Na2K4Si6O15 (10-1) surface in C2/c, top layer Na, then O, from the bulk band edges
functional: DFT-HSE06
CBM depth below vacuum: -0.89 eV

chalcopyrite CuBSe2 (110) surface in I-42d, 7.4 Å thick film
functional: r²SCAN+D3(BJ)-ATM
CBM depth below vacuum: 3.92 eV

MgCN2 (11-20) surface in P63/mmc, 4.9 Å thick film
functional: DFT-HSE06
CBM depth below vacuum: 1.80 eV

In2S3 (010) surface in Fddd, 10.7 Å thick film
functional: HISS
CBM depth below vacuum: 4.66 eV